Computed values

| crystal | symmetry | case | theory | remark | result |
|---|---|---|---|---|---|
| KAmHP3O10 | #2 | - | r²SCAN | - | mean Bader basin volume (K) 21.0 Å³; mean Bader basin volume (Am) 17.1 Å³; mean Bader basin volume (H) 1.4 Å³; mean Bader basin volume (P) 2.9 Å³; mean Bader basin volume (O) 16.4 Å³ |
| Tm2Cu2In | #127 | - | r²SCAN | - | electrons per atom (filled shells, Tm 5d) 2.2; band centre from the Fermi level (filled shells, Tm 5d) -2.23 eV; electrons per atom (filled shells, Cu 3d) 9.7; band centre from the Fermi level (filled shells, Cu 3d) -3.44 eV; electrons per atom (filled shells, In 5s) 1.2; band centre from the Fermi level (filled shells, In 5s) -5.88 eV |
| Na2SiMoN4 | #82 | - | r2SCAN-L | - | electron effective mass 1.48 electron masses |
| AgZnAsO4 | #82 | - | r2SCAN with HSE06 band edges | - | p type limit above valence band 1.31 eV; n type limit below conduction band 0.72 eV |
| Y2CoPt | #38 | - | r²SCAN | - | plasma frequency 2.68 eV; rms Fermi velocity 2.64 ×10⁵ m/s; resistivity times mean free path 21.5 ×10⁻¹⁶ Ω m²; lowest plasma frequency 1.86 eV; highest plasma frequency 3.47 eV; resistivity times mean free path along best axis 15.1 ×10⁻¹⁶ Ω m² |
| Ba2InRuO6 | #164 | - | r2SCAN and PBEsol+U | has imaginary modes | electronic permittivity 6.11; refractive index 2.47; birefringence 0.068; reflectance below the gap 0.180; electronic polarisability 21.7 Å³ per formula unit; highest polar longitudinal frequency 768 cm-1 |
| monoclinic ZrO2 | #14 | Ca–Sc defect pair (CaZr–ScZr) | HSE | - | binding energy (positive if they attract) (Fermi level at mid-gap) -0.29 eV; binding energy (positive if they attract) (Fermi level at the conduction band's bottom) -0.29 eV |
| Zr4SiAs | #124 | - | r²SCAN | - | colour CIELAB (L*) 77; colour CIELAB (a*) 3; colour CIELAB (b*) 3; colour CIELAB (C*) 5 |
| Pd2Au3In2 | #12 | - | r²SCAN | - | unscreened plasma energy of free electrons 7.10 eV; least unscreened plasma energy over polarisations 6.44 eV; plasmonic quality −ε1/ε2 at 633 nm 0.91; sunlight absorbed by an opaque piece 29 %; daylight through a 10 nm film 39 %; width of hyperbolic range 0.00 eV |
| BiSbTe2S | R3m | electrons | HSE06 + SOC | - | Seebeck coefficient at 900 K (doping 1e+19 per cm³) -134 μV/K; Seebeck coefficient at 900 K (doping 1e+20 per cm³) -112 μV/K |
| HoAgS2 | P41212 | - | HSE | 4f levels left out | calculated least direct gap 2.64 eV |
| Ca3Au3Zn2 | #63 | - | r²SCAN | - | states at the Fermi level per eV per atom of its element (Ca 3d) 0.39; states at the Fermi level per eV per atom of its element (Au 5d) 0.043; states at the Fermi level per eV per atom of its element (Zn 3d) 0.005 |